[PBEsol] Ga2AlP3 (I-4m2): cell volume (12 atoms) = 242.8 Å³
[SevenNet-0 (machine-learned potential)] Fe2InS2 (I4/mmm): conventional cell volume = 174.7 Å³, number of atoms in the cell = 10